Computed values

Crystal, Space group, Functional, Result
HgTaS2, P-6m2, r²SCAN, unit cell volume (4 atoms) 90.28 Å³; volume per atom 22.57 Å³
PbCdI4, P3m1, DFT-LDA, unit cell volume 219.1 Å³; number of formula units Z 1
SrPb4S5, Immm, r2SCAN+rVV10+SOC, unit cell volume (20 atoms) 527.1 Å³; volume per atom 26.36 Å³
LaYNiI, Pnma, r2SCAN+rVV10, unit cell volume (16 atoms) 455.4 Å³; volume per atom 28.46 Å³
Al5GaP2As4, C2, r²SCAN, unit cell volume 423.2 Å³; number of formula units Z 2
Mg5CBi2, Pnma, r2SCAN+rVV10, unit cell volume 668.2 Å³; number of atoms in the cell 32
Sc4LiCu2Zn, R-3m, r2SCAN+SOC, "unit cell volume (hexagonal axes, Z = 3) 432.5 Å³"
KLaZr2O6, P4/mmm, r²SCAN, unit cell volume (10 atoms) 141.2 Å³; volume per atom 14.12 Å³
FeNi2Cu, R-3m, r²SCAN, unit cell volume (hexagonal axes) 133.0 Å³; number of atoms in the cell 12; volume per atom 11.08 Å³
AgScTa2O7, P4/mmm, GGA-PBEsol, unit cell volume 151.5 Å³; number of formula units Z 1; volume per atom 13.77 Å³
Co5Pd, P-3m1, GGA-PBEsol, unit cell volume (12 atoms) 134.6 Å³
Co3Pt4Ni2, C2/m, GGA-PBEsol, unit cell volume 227.8 Å³; number of atoms in the cell 18
Al4As3Sb, P3m1, PBEsol+D3(BJ), unit cell volume 190.0 Å³; number of formula units Z 1
NaAgSe, P63/mmc, HSE, unit cell volume 137.3 Å³; number of atoms in the cell 6
Ga2Al3As4Bi, R3m, GFN1-xTB (tight binding), "unit cell volume (hexagonal axes, Z = 3) 763.7 Å³; volume per atom 25.46 Å³"
8H-BaMnO3, P63/mmc, r2SCAN+U, unit cell volume (40 atoms) 526.0 Å³; volume per atom 13.15 Å³
NdAu2In, Fm-3m, r²SCAN, unit cell volume (16 atoms) 356.3 Å³; volume per atom 22.27 Å³
chalcopyrite ZnGeAs2, -, DFT-LDA, unit cell volume 347.0 Å³; number of atoms in the cell 16; volume per atom 21.69 Å³
TaWCN, P3m1, GGA-PBEsol, unit cell volume (Z = 1) 42.26 Å³
Mn2CoRu, P4/mmm, r²SCAN, unit cell volume 50.12 Å³; number of formula units Z 1; volume per atom 12.53 Å³
Mg2Zr, P4/nmm, r²SCAN, unit cell volume 135.0 Å³; number of formula units Z 2
MgScInAl, Pmmm, SCAN+rVV10, unit cell volume 79.53 Å³; number of formula units Z 1; volume per atom 19.88 Å³
AcAgOTe, P4/nmm, GGA-PBEsol, unit cell volume (Z = 2) 181.3 Å³
ScAlN2, R3m, r²SCAN, unit cell volume (hexagonal axes) 149.5 Å³; number of formula units Z 3